Task: estimate the r2SCAN+rVV10 result for a Ca$_2$Si(100) (Pnma)/Bi$_4$Te$_3$(10-14) (R-3m) junction.
Answer: work of separation 1.53 J/m², shortest distance across 2.57 Å and interface dipole -1.81 eV

Task: estimate the r2SCAN+rVV10 result for a film of P6₃/mmc BaNiO₃(10-10) on I4/mmm KAgO(101).
Answer: work of separation 0.654 J/m², shortest distance across 2.67 Å and interface dipole 0.569 eV

Q: What does r2SCAN+rVV10 give for an YPt$_2$(100) (Fd-3m)/Ni$_3$Si(100) (Pm-3m) junction?
A: The work of separation is 3.78 J/m², the shortest distance across is 2.47 Å and the contact potential is -0.62 eV.

Task: estimate the r2SCAN+rVV10 result for a Ti$_4$O$_5$(001) (I4/m)/ScPt$_3$(100) (Pm-3m) junction.
Answer: work of separation 3.93 J/m², shortest distance across 2.38 Å and contact potential -3.15 eV

Task: estimate the r2SCAN+rVV10 result for a WC(11-20) (P-6m2)/Ta$_5$Ge$_3$(101) (I4/mcm) junction.
Answer: work of separation 5.24 J/m², shortest distance across 1.99 Å and contact potential 0.815 eV

Task: estimate the r2SCAN+rVV10 result for a Si(100) (Fd-3m)/BaWO$_4$(001) (I4$_1$/a) junction.
Answer: work of separation 0.927 J/m², shortest distance across 1.77 Å and interface dipole 1.47 eV

Task: estimate the r2SCAN+rVV10 result for a HfSe$_2$(0001) (P-3m1)/SiS$_2$(110) (Ibam) junction, fit 2.
Answer: work of separation 0.152 J/m², shortest distance across 3.34 Å and interface dipole 0.0650 eV

Q: What does r2SCAN+rVV10 give for a Sr$_2$ZnN$_2$(110) (I4/mmm)/Na$_3$AgO$_2$(011) (Ibam) junction, fit 2?
A: The work of separation is 1.07 J/m², the shortest distance across is 2.38 Å and the interface dipole is 0.415 eV.